Calculated properties

Crystal, Symmetry, Functional, Result
MgNb2Ir3, No. 123, HISS, unit cell volume (6 atoms) 92.16 Å³; volume per atom 15.36 Å³
CoRu3Si4, No. 6, DFT (PBE), unit-cell volume (Z = 1) 105.8 Å³
MgZr2Mo, No. 123, DFT (PBEsol), volume of the conventional unit cell 79.80 Å³; number of atoms in the cell 4; volume per atom 19.95 Å³
InAlSe2, No. 140, DFT-LDA, cell volume 380.9 Å³; number of atoms in the cell 16
Pt5RuGe2Si, Pm, PET-OMat-S (machine-learned potential), unit-cell volume 139.4 Å³; number of formula units Z 1
KLiO, No. 194, B3LYP, conventional cell volume 84.00 Å³; number of atoms in the cell 6
ZnInON, No. 26, r2SCAN meta-GGA, cell volume V (8 atoms) 109.4 Å³
Cs2AlH3, Cmcm, HSEsol, unit-cell volume 628.6 Å³; number of atoms in the cell 24
BeZnSe2, P3m1, PET-MAD-S 1.6 (machine-learned potential), unit cell volume (4 atoms) 79.84 Å³; volume per atom 19.96 Å³
Y4Bi8Ta3PO28, No. 10, r²SCANh, unit cell volume 599.3 Å³; number of atoms in the cell 44; volume per atom 13.62 Å³
CaYCu2Ga, No. 44, DFT (PBEsol), conventional cell volume (Z = 2) 193.0 Å³; volume per atom 19.30 Å³
Sr2CaMgO4, No. 65, DFT (PBEsol), cell volume V 232.3 Å³; number of formula units Z 2
SnPtTe4, C2/m, vdW-DF2, unit cell volume 413.2 Å³; number of atoms in the cell 12
BaRhPtSn2, No. 129, r2SCAN meta-GGA, cell volume 237.3 Å³; number of formula units Z 2
Li3PtH4, No. 164, r2SCAN meta-GGA, conventional cell volume (8 atoms) 66.72 Å³
Li3HoBiSb, No. 156, r2SCAN meta-GGA, unit cell volume 130.4 Å³; number of formula units Z 1; volume per atom 21.73 Å³
(H3O)VF6, No. 2, r²SCAN+rVV10, cell volume 217.4 Å³; number of atoms in the cell 22; volume per atom 9.880 Å³
Cd4ZnSTe4, No. 160, Stillinger-Weber (force field), unit-cell volume (hexagonal axes) 925.4 Å³; number of formula units Z 3; volume per atom 30.85 Å³
MnPS4, No. 2, r²SCAN+rVV10, cell volume V 251.9 Å³; number of atoms in the cell 12
BiTaSe4, No. 65, DFT (PBE), volume of the conventional unit cell 347.4 Å³; number of atoms in the cell 12
Sr3Hf2NbO9, No. 123, r2SCAN meta-GGA, volume of the unit cell 204.4 Å³; number of formula units Z 1; volume per atom 13.63 Å³
Ti6Hf2NbIn3, No. 65, DFT (PBEsol), unit cell volume 443.4 Å³; number of formula units Z 2; volume per atom 18.47 Å³
Pb5MgSe3Te3, No. 156, GFN1-xTB (tight binding), cell volume 324.1 Å³; number of formula units Z 1
Li2HgSiTe4, No. 121, r²SCAN+rVV10, cell volume V 479.0 Å³; number of formula units Z 2